Computed values

In0.125Ga0.875As/In0.5625Ga0.4375P heterostructure, coherently strained to (001)-oriented GaAs by HSE06 + spin-orbit coupling → electron barrier from the first layer into the second 0.251 eV, hole barrier from the first layer into the second 0.495 eV, calculated first layer's gap 1.09 eV, calculated second layer's gap 1.84 eV
hexagonal YTa6Sn6 (P6/mmm), Mössbauer signal from 119Sn nuclei by DFT (r2SCAN) → mean isomer shift against CaSnO3 or SnO2 1.69 mm/s
orthorhombic La5BiSe4 (Immm) by r2SCAN+rVV10 → colour CIELAB (L*) 55, colour CIELAB (a*) -4, colour CIELAB (b*) 1, colour CIELAB (C*) 5
orthorhombic TiGeO4 (Cmmm), electron self-trapping by DFT (r2SCAN) → trapping energy 0.02 eV, level below conduction band 0.61 eV, distortion energy 0.59 eV
Ag2MnSiSe4 (Pmn21), at 300 K by r2SCAN+rVV10 → cubic forces at classical thermal displacements percent of harmonic 22, four phonon percent of heat carrying phonons scattering 26, tunnelling percent of conductivity 33
monoclinic Hf2Ti3Sb2 (C2/m) by DFT (r2SCAN) → nearest neighbours (Ti–Sb) 2.76 Å, nearest neighbours (Hf–Sb) 2.97 Å
orthorhombic Y3Ir (Pnma), (001) facet, terminated by 2 Y over Y by DFT (r2SCAN) → surface energy 1.29 J/m2
bixbyite In2O3, substitutional Bi impurity at the In site (Bi_In), 24d site (0.28, 0, 0.25) by r2SCAN with HSE06 band edges (remark: further charges may be stable) → zero phonon line (hole capture at charge +1) 1.54 eV, relaxation energy (hole capture at charge +1) 0.77 eV, mean phonon energy (hole capture at charge +1) 59 meV, lower bound on the Huang Rhys factor (hole capture at charge +1) 13.2, classical barrier to nonradiative capture (hole capture at charge +1) 0.19 eV, emission peak if radiative (hole capture at charge +1) 0.77 eV
C4H12F4O2Se2Sn2 (P-1), +2.4% uniaxial strain along [100] by HSE06+D3 → calculated smallest direct gap 5.096 eV
tetragonal Fe2PtMnNi4 (P4/mmm) by DFT-PBEsol → density 10.78 g/cm³, mean distance to the nearest neighbour 2.506 Å, lattice constant a 3.579 Å, lattice constant c 7.173 Å, mean distance from the Mn site to its 12 nearest neighbours 2.509 Å
WSeS (P-3m1), N on Se's site, in the growth that favours it most by r2SCAN+rVV10 with HSE06 band edges → formation energy with Fermi level at valence band top (charge 0) 1.26 eV, formation energy with Fermi level at valence band top (charge -1) 1.47 eV
hexagonal HfZrPt6 (P63/mmc) by DFT (r2SCAN) → bulk modulus 246 GPa
monoclinic Ge2TeSe (Pm), Ge vacancy (V_Ge), Wyck. 1a, frac. coords. 0 0 0, most defect-favoring growth limit by r2SCAN+rVV10 with HSE06 band edges (remark: Its formation energy is below zero at every Fermi level, so either the crystal takes up this defect in bulk, or a competing phase that would limit it isn't listed) → formation energy with Fermi level at valence band top (charge 0) -0.84 eV, formation energy with Fermi level at valence band top (charge -1) -0.84 eV, formation energy with Fermi level at valence band top (charge -2) -0.83 eV
Rb3Ac2BiS6 (C2/m), Rb vacancy, site 2a at 0 0 0, in the growth that favours it most by r2SCAN+rVV10 with HSE06 band edges → formation energy with Fermi level in mid gap 0.38 eV
orthorhombic Ba4ZnCd (Cmmm), (001)-plane biaxial strain: -4.5% by DFT (r2SCAN) → volume 42.7 Å³/atom
Be2B2O5 (C2) by DFT (r2SCAN) → energy of formation -2.64 eV/atom